DFT results

Calculations on Cd3MnS2Se2 (R-3m, no. 166) with MACE-MPA-0 (machine-learned potential) yield a VRH shear modulus G of 26.73 GPa, an E_Hill of 70.75 GPa, an elastic stiffness coefficient c11 of 104.2 GPa, an elastic stiffness coefficient c12 of 48.20 GPa, an elastic stiffness coefficient c13 of 48.64 GPa and an elastic stiffness coefficient c33 of 101.4 GPa.

With PET-MAD-S 1.6 (machine-learned potential), we obtain for C2SiZr (P-4m2, no. 115) an elastic stiffness coefficient c44 of 53.78 GPa, a ν_VRH of 0.344, a longitudinal wave speed c_L in a polycrystal of 7.432 km/s, a shear sound speed (polycrystalline) of 3.620 km/s and a Θ_D (elastic) of 512.5 K.

With r2SCAN, we obtain for F8H2Na2Pd (C2/m, no. 12) a splitting of the top two valence bands of 0.03 eV.

Calculations on CuLu2O14Po2S2 (P-1, no. 2) with r²SCAN+U yield a magnetic moment per atom of 0.0 μ_B/atom.